Calculations on trigonal VSnCl₆ (P-31c, trigonal) with r2SCAN+U+rVV10 yield a Curie–Weiss temperature of -107 K.
With MACE-MPA-0 (machine-learned potential), we obtain for Ca3IrO6 (R-3) a shear modulus (VRH average) of 37.02 GPa, a Hill Young's modulus EH of 98.21 GPa, a second-order elastic constant C11 of 153.2 GPa, a second-order elastic constant C12 of 64.44 GPa, a second-order elastic constant C13 of 71.14 GPa and a second-order elastic constant C33 of 129.7 GPa.
Calculations on an Y–Y defect pair (Y_Hf–Y_Hf) in HfZrO₄ (HZO) (Pc, monoclinic) (chemically ordered alloy) with HSE06 hybrid DFT (remark: the host may rearrange around Y_Hf–Y_Hf(+2); shallow levels aren't counted) yield a highest charge state in which the defect is stable of 2 e.
With r2SCAN+rVV10, we obtain for Fm-3m AgBr (100) deposited on Fd-3m Ge (110), lattice match 4 an interfacial work of separation of 0.811 J/m^2, a shortest distance across the interface of 2.50 angstrom and an interface dipole barrier of 0.245 eV.